Calculated properties

## Gd2YO3Cl3 [Pmmn]
GGA-PBE results
volume of the unit cell (18 atoms): 317.0 Å³

## Cr5Ta3 [Cmmm]
PET-OMAD-S (machine-learned potential) results
volume of the unit cell: 217.3 Å³
number of atoms in the cell: 16
volume per atom: 13.58 Å³